Calculated properties

Crystal  Symmetry  Case  Method  Result  experiment
tetragonal MgZnO2  I41/amd, tetragonal  -  DFT-r2SCAN  density 5.32 g/cm³; energy above competing phases 46 meV/atom  -
monoclinic Ta2NiH  Cc, monoclinic  -  DFT-r2SCAN  density 14.47 g/cm³; energy above competing phases -4 meV/atom; cohesive energy 5.99 eV/atom; states at Fermi level 0.52 per eV per atom  -
cubic Ru2ZrIn  Fm-3m, cubic  -  DFT-r2SCAN  density 10.10 g/cm³; energy above competing phases 25 meV/atom; cohesive energy 5.61 eV/atom; states at Fermi level 1.00 per eV per atom  -
orthorhombic titanium disulphide  Pnnm, orthorhombic  -  DFT-PBE  density 3.23 g/cm³; cohesive energy 4.99 eV/atom; states at Fermi level 0.05 per eV per atom  TiS2 (P-3m1): density = 3.22 g/cm³ (293 K), cohesive energy = 4.94 eV per atom (heats of formation)
cubic RhAsTe  P213, cubic  -  r2SCAN+rVV10  density 8.59 g/cm³; energy above competing phases -44 meV/atom; cohesive energy 4.37 eV/atom  RhAsTe (pyrite-type derivative): density = 8.66 g/cm³ (298 K, X-ray density)
monoclinic LiIn2AlS5  P21, monoclinic  -  DFT-PBE  density 3.21 g/cm³; energy above competing phases 13 meV/atom; cohesive energy 3.65 eV/atom  -
hexagonal RbVBr3  P63/mmc, hexagonal  -  DFT-PBE  density 3.98 g/cm³; energy above competing phases -31 meV/atom; cohesive energy 3.32 eV/atom  -
tetragonal La3Ge4Br  P-4m2, tetragonal  -  r2SCAN+rVV10  density 6.09 g/cm³; energy above competing phases 56 meV/atom; cohesive energy 4.90 eV/atom; states at Fermi level 0.20 per eV per atom  -
rhombohedral KNi3PbS2  R-3m, rhombohedral  -  DFT-r2SCAN  density 5.38 g/cm³; cohesive energy 3.87 eV/atom; states at Fermi level 0.09 per eV per atom  -
Co2NiPdGeSi3  Pm  2 + 2 superlattice  DFT-PBEsol  density 7.250 g/cm³; mean distance to the nearest neighbour 2.293 Å; lattice constant a 5.930 Å; lattice constant b 3.214 Å; lattice constant c 10.57 Å; β of the conventional cell 90.19 °  -
rhombohedral GePBr7  R3, rhombohedral  -  r2SCAN+rVV10  density 3.55 g/cm³; energy above competing phases 148 meV/atom; cohesive energy 2.40 eV/atom  -
orthorhombic barium dibromide  Amm2, orthorhombic  -  r2SCAN+rVV10  density 4.91 g/cm³; energy above competing phases -832 meV/atom; cohesive energy 4.28 eV/atom  BaBr2 (C23, Pnma): density = 4.781 g/cm³; BaBr2 (Pnma): cohesive energy = 283.2 kcal/mol (298 K)
rhombohedral ThTi2H6  R3, rhombohedral  -  DFT-PBEsol  density 7.04 g/cm³; states at Fermi level 0.39 per eV per atom  -
cubic perovskite AgNiF3  -  -  r2SCAN+rVV10  density 6.18 g/cm³; energy above competing phases 20 meV/atom; cohesive energy 3.97 eV/atom  -
PdSn  Pnma  -  DFT-PBEsol  density 9.86 g/cm³; states at Fermi level 0.24 per eV per atom  -
orthorhombic AcNiSn  Pnma, orthorhombic  NSP calculation  DFT-r2SCAN  density 9.21 g/cm³; cohesive energy 4.34 eV/atom; states at Fermi level 0.766 per eV per atom  -
Ba3PN  Pm-3m  -  r2SCAN+rVV10  density 4.95 g/cm³; cohesive energy 3.89 eV/atom  -
orthorhombic NbVNi2B2  Pmn21, orthorhombic  -  DFT-r2SCAN  density 7.67 g/cm³; cohesive energy 6.05 eV/atom; states at Fermi level 0.15 per eV per atom  -
trigonal Sc2MoO6  P-31m, trigonal  -  r2SCAN+rVV10  density 4.65 g/cm³; energy above competing phases 123 meV/atom; cohesive energy 6.51 eV/atom  -
PtGe2I6  Fdd2  -  r2SCAN+rVV10  density 4.59 g/cm³; energy above competing phases 229 meV/atom; cohesive energy 2.64 eV/atom  -
tetragonal NbVO5  P4/n, tetragonal  -  DFT-r2SCAN  density 4.03 g/cm³; energy above competing phases 7 meV/atom; cohesive energy 6.33 eV/atom  -
CsCl-type ThBi  -  -  DFT-PBEsol  density 12.48 g/cm³; states at Fermi level 1.19 per eV per atom  -
rhombohedral SbBO3  R3m, rhombohedral  -  r2SCAN+rVV10  density 4.77 g/cm³; cohesive energy 5.44 eV/atom  -
cubic Cs2NaAlF6  Fm-3m, cubic  -  r2SCAN+rVV10  density 4.60 g/cm³; energy above competing phases 14 meV/atom  -
orthorhombic V2FeSi6  C222, orthorhombic  -  DFT-PBE  density 4.90 g/cm³; energy above competing phases 65 meV/atom; cohesive energy 5.19 eV/atom  -
tetragonal MnRuO4  I41md, tetragonal  -  DFT-r2SCAN  density 6.16 g/cm³; energy above competing phases 3 meV/atom; cohesive energy 5.08 eV/atom; states at Fermi level 0.15 per eV per atom  -
orthorhombic Zr3TiCdAl2  Pmmm, orthorhombic  -  DFT-r2SCAN  density 5.96 g/cm³; cohesive energy 4.63 eV/atom; states at Fermi level 0.58 per eV per atom  -
rhombohedral NaCo3CrS5  R-3m, rhombohedral  -  DFT-r2SCAN  density 3.80 g/cm³; energy above competing phases 36 meV/atom; cohesive energy 4.13 eV/atom  -
hexagonal LiYSn  P63mc, hexagonal  -  DFT-r2SCAN  density 5.11 g/cm³; cohesive energy 3.75 eV/atom; states at Fermi level 0.182 per eV per atom  -
orthorhombic CoFeO2(OH)2  Pmc21, orthorhombic  -  r2SCAN+U+rVV10  density 4.39 g/cm³; energy above competing phases 53 meV/atom  -
SrCuSi  P63/mmc  -  DFT-r2SCAN  density 4.40 g/cm³; energy above competing phases 22 meV/atom; cohesive energy 3.84 eV/atom; states at Fermi level 0.62 per eV per atom  -
hexagonal Ti2SnB2  P-6m2, hexagonal  -  DFT-PBEsol  density 6.24 g/cm³; states at Fermi level 0.30 per eV per atom  -